First-principles data

formula, space group, functional, permittivity at 633 nm (ε1), permittivity at 633 nm (ε2)
monoclinic La5Ni2Pd5, C2/m, DFT (r2SCAN), -1.7, 18